First-principles data

DFT (LDA) gives PdTl2Cl6 (Fm-3m) an electron effective mass of 0.58 m0.
r2SCAN+rVV10 gives rock-salt CsCl an electron effective mass of 0.42 m0.
r2SCAN+rVV10 predicts that Rb4OSe (No. 70) has an electron effective mass of 0.34 m0.
DFT (LDA) gives CsClF6 (R-3) an electron effective mass of 2.63 m0.